DFT results

PBEsol run on orthorhombic Ti₆V₆MnCu₂ (Fmmm, no. 69) finished: volume of the unit cell (60 atoms) = 827.9 Å³